Task: estimate the r²SCAN result for tetragonal Zn2NiCo2Se5 [P-4m2, tetragonal].
Answer: unit cell volume (20 atoms) 430.6 Å³

Q: What does r²SCAN+rVV10 give for monoclinic CaYAgS3 [C2/m, monoclinic]?
A: The unit cell volume is 524.2 Å³ and the number of atoms in the cell is 24.